First-principles data

VPtS2Te2 [P2/m]
functional: rev-vdW-DF2
mean distance from the V site to its 4 nearest neighbours: 2.374 Å